First-principles data

- Ag3BiS3 (No. 161): r²SCAN E_above_hull 16 meV/atom, E_coh per atom 3.04 eV per atom, D_calc 6.54 g/cm^3, SOC-corrected formation energy -0.185 eV per atom
- NaBaPuCl6 (No. 163): r2SCAN+U E_above_hull 41 meV/atom, D_calc 3.53 g/cm^3